With vdW-DF-cx, we obtain for TiNbAl6 [Cmme] a mean density of states in a window of roughly ±0.4 eV centred on EF of 0.312 states/eV per atom.

Calculations on Ag2HgSnS4 [I-42m] (+0.5% uniaxial strain along [001]) with r2SCAN yield a lowest optical-branch frequency at the BZ center (negative for an imaginary mode) of 23.57 cm^-1.